* PuTaO₆ [#12]: r2SCAN+U magnetic moment 0.00 μ_B/atom
* Mn3Sn2 [Pnma]: r2SCAN, for the best-conducting or the mean polarisation (remark: above a zero of ε1 at 3.09 eV that is too damped to count) first plasmon energy Ep (best-conducting or mean polarisation) 14.92 eV
* HfNb3CN2 [C2]: DFT-HSE06 DOS near EF (about ±0.4 eV) 0.318 states/eV per atom
* CaZn₃F₈ [#8]: DFT-r2SCAN (remark: signs depend on the cell's orientation) piezoelectric modulus e11 -0.44 C/m², piezoelectric modulus e12 -0.14 C/m², piezoelectric modulus e13 -0.31 C/m², piezoelectric modulus e15 0.07 C/m², piezoelectric modulus e24 -0.10 C/m², piezoelectric modulus e26 0.03 C/m²
* Ho₄Ir₇Ge₆ [#229]: DFT-r2SCAN heat of formation -0.97 eV/atom
* C20H10Cl2N2O2 [P-1]: r2SCAN+rVV10 electric field gradient (EFG) Vzz at oxygen nuclei -15.4 ×10²¹ V/m², (Vxx − Vyy)/Vzz at the O site 0.24, O quadrupolar coupling magnitude 9.56 MHz, highest ν_NQR(O) 2.84 MHz, electric field gradient (EFG) Vzz at nitrogen nuclei -6.38 ×10²¹ V/m², (Vxx − Vyy)/Vzz at the N site 0.38
* In₂AsP(001)–MoB interface: r2SCAN with HSE06 band edges (remark: this method failed its lab check) n-SBH -0.02 eV, p-SBH 0.77 eV
* Rh₆SnSb [#225]: DFT-r2SCAN TCR at room temperature 0.36 % per K, 77 K resistivity 4.9 micro-ohm cm, 8 nm wire resistivity at room temperature along the best of three axes 49 micro-ohm cm, current-weighted electron mean free path at room temperature 5.0 nm, τ_Drude (300 K) 11 fs, electron thermal conductivity ke at room temperature (WF law) 24 W m⁻¹ K⁻¹